Calculations on tetragonal Ga2CdGeAs4 [I-42m, tetragonal] with PET-OMat-S+D3(BJ) (machine-learned potential) yield a unit cell volume of 386.0 Å³ and a number of atoms in the cell of 16.

With PET-OMat-S (machine-learned potential), we obtain for cubic intermetallic MgInBi [F-43m, cubic] a volume of the unit cell (12 atoms) of 362.9 Å³ and a volume per atom of 30.25 Å³.

With PET-OMAD-S (machine-learned potential), we obtain for rhombohedral ordered ZrSe0.25S1.75 [R3m, rhombohedral] a unit-cell volume (hexagonal axes) of 821.4 Å³ and a number of atoms in the cell of 36.

Calculations on BaCuNiSb2 [I-4m2] with MACE-MPA-0 (machine-learned potential) yield a cell volume V of 238.3 Å³, a number of atoms in the cell of 10 and a volume per atom of 23.83 Å³.

With HSE06 hybrid DFT, we obtain for SiC [Cmc21] a volume of the conventional unit cell of 747.4 Å³, a number of atoms in the cell of 72 and a volume per atom of 10.38 Å³.

Calculations on MoPt5Cu4 [P4/mmm] with PET-OMAD-S (machine-learned potential) yield a unit-cell volume (Z = 1) of 135.5 Å³.

With GGA-PBEsol, we obtain for tetragonal lead calcium titanium oxide PbCaTi2O6 [P4/mmm, tetragonal] a conventional cell volume of 116.8 Å³, a number of formula units Z of 1 and a volume per atom of 11.68 Å³.

Calculations on rhombohedral Ta5CN4 [R-3m, rhombohedral] with DFT-LDA yield a volume of the conventional unit cell (hexagonal axes) of 314.2 Å³ and a number of atoms in the cell of 30.

With r2SCAN+U, we obtain for WO3 [R3c] a unit cell volume (hexagonal axes) of 322.1 Å³ and a number of atoms in the cell of 24.

Calculations on rhombohedral indium aluminum nitride InAlN2 [R3m, rhombohedral] with PET-OMat-S+D3(BJ) (machine-learned potential) yield a unit cell volume (hexagonal axes) of 155.5 Å³ and a number of formula units Z of 3.

With GGA-PBEsol, we obtain for tetragonal hafnium tantalum silicide Hf2TaSi2 [P4/mbm, tetragonal] a cell volume (Z = 2) of 168.0 Å³.

Calculations on tetragonal niobium nickel silicide Nb2NiSi2 [P4/mbm, tetragonal] with DFT-LDA yield a volume of the conventional unit cell of 139.0 Å³, a number of formula units Z of 2 and a volume per atom of 13.90 Å³.

Calculations on rhombohedral BiSbI6 [R3, rhombohedral] with PET-OMat-S+D3(BJ) (machine-learned potential) yield a cell volume (hexagonal axes, Z = 3) of 989.3 Å³ and a volume per atom of 41.22 Å³.

With r2SCAN meta-GGA, we obtain for monoclinic calcium molybdenum oxide Ca3MoO5 [C2/c, monoclinic] a cell volume V of 1400 Å³ and a number of formula units Z of 12.

With MACE-MPA-0 (machine-learned potential), we obtain for orthorhombic intermetallic Zr4Ti2MoBi [Amm2, orthorhombic] a conventional cell volume (16 atoms) of 328.6 Å³ and a volume per atom of 20.54 Å³.

With r2SCAN meta-GGA, we obtain for Cu3AsS4 [Fmm2] a unit cell volume of 579.0 Å³ and a number of atoms in the cell of 32.